r²SCAN shifted to the HSE06 gap gives NpNa4O4 (C2/m, #12) a calculated E_onset − E_g of 0.19 eV, a direct optical absorption onset E_onset at 10 μm⁻¹ of 4.13 eV, a direct optical absorption coefficient α at λ = 589 nm of 0.85 per μm and a limiting efficiency of a 0.5-micrometre-thick solar cell based on the direct absorption spectrum of 17.1 %. r²SCAN with HSE06 band edges predicts that Ca vacancy in LiCa2C3H (P4/mbm) (in the growth that favours it most) (remark: further charges may be stable) has an energy of defect formation with the Fermi level at the gap centre of 1.03 eV. r2SCAN meta-GGA predicts that RhHgF6 (R-3, #148) has a V/N of 14 Å3/atom. HSE06 hybrid DFT gives NaPtNpO6 (P-31c) a calculated bandgap energy of 2.1 eV. r2SCAN meta-GGA gives Ga16Co3Sm4 (P4/mmm, #123) an imaginary part of the interband dielectric function at 3 eV of 24 and an imaginary part of the interband dielectric function at 5 eV of 8.5. r2SCAN meta-GGA predicts that Ga2IrSr (R-3m, #166) has a magnitude of the Ga quadrupole coupling constant of 53.8 MHz and a Ga NQR frequency ν_NQR (highest line) of 26.9 MHz. r²SCAN+U predicts that Sr6MnInB6O18 (P-1, #2) has a V/N of 12 Å3/atom. r²SCAN+rVV10 shifted to the HSE06 gap gives Np3YTl4Se8 (R-3m, #166) a long-wavelength refractive index of 2.79, a high-frequency dielectric constant of 7.81, an optical constant n at 589 nm of 3.57, a birefringence Δn at long wavelengths of 0.152, a Δn(589 nm) of 0.902 and a direct optical absorption onset E_onset at 1 μm⁻¹ of 1.81 eV.